Computed values

## MgCdTe2 (#31), v_Te defect, site 2a at 0 0.41 0.88
r2SCAN+rVV10 with HSE06 band edges results
remark: further charges may be stable
mean energy of the phonons coupled to hole capture by a centre of charge +1: 11 meV
ΔE_b (classical, nonradiative hole capture, q = +1): 0.07 eV